Computed values

Compound & Space group & Case & Method & Remark & Result \\
\hline
P21/m HfSe3(001)/Pnma SrTa2O6(100) heterojunction & - & - & r2SCAN+rVV10 with HSE06 band edges & - & valence band step from the substrate to the film 2.08 eV; conduction band step from the substrate to the film -1.89 eV \\
NbV2CN2 & Amm2 & - & HSE06 & - & calculated Eg 0.00 eV \\
Mg2ScNbO6 & R3 & - & r2SCAN & - & hole Fröhlich coupling constant 3.57; binding energy of the hole polaron 324 meV; polaron effective mass mp* (holes) 5.0 m₀; averaged LO-phonon energy ELO 86 meV \\
HfMo2 on a ZnTe(110) substrate & - & - & r2SCAN with HSE06 band edges & this method failed its lab check & Schottky barrier to the conduction band 0.78 eV; Schottky barrier to the valence band 1.17 eV \\
Y6PdAg5 & Cmmm & - & r2SCAN & - & bare plasma frequency ωpl 4.55 eV; root-mean-square Fermi velocity 5.64 ×10⁵ m/s; λ × ρ0 14.0 ×10⁻¹⁶ Ω m²; plasma frequency along the direction where it is lowest 4.41 eV; max. plasma freq. 4.66 eV; ρλ product along the best axis 13.7 ×10⁻¹⁶ Ω m² \\
Ti2MnRh2NiGa2 & P-4m2 & - & HSE12+SOC & - & calculated Eg 0.00 eV \\
ErS2 & P21/c & - & r2SCAN & - & per-axis rms displacement of Er atoms from equilibrium at 298 K 0.082 Å; per-axis rms displacement of S atoms from equilibrium at 298 K 0.084 Å \\
Ta2MoWCo8 & P-4m2 & - & AM05 & - & near-Fermi-level density of states (DOS, window half-width ≈ 0.4 eV) 1.619 states/eV per atom \\
Li3Sc3TiTe8 & R-3m & - & r2SCAN+rVV10 & - & hull distance 39 meV atom⁻¹; cohesive energy (E_coh) 4.07 eV per atom; ρ_calc 5.07 g/cm3; energy of formation including the spin-orbit interaction -1.235 eV per atom \\
Zn2Ga3Sn & Cmcm & - & r2SCAN & - & average Bader charge of Zn 0.01 e; average Bader charge of Ga -0.03 e; average Bader charge of Sn 0.06 e \\
V5Al8 & Cm & - & r2SCAN & - & density of electronic states at εF 0.42 per eV per atom \\
BeHg4Te5 & - & (010)-oriented film, about 9 Å thick (on the ordered crystal's own axes), with Se for the outermost Te & HSE06 & - & electron affinity 4.29 eV \\